DFT results

Q: What does r2SCAN meta-GGA give for monoclinic CoGe2HfNb (C2/m)?
A: The shortest Ge–neighbor distance in the first coordination shell is 2.285 Å and the maximum distance from Ge to its first-shell neighbors is 2.871 Å.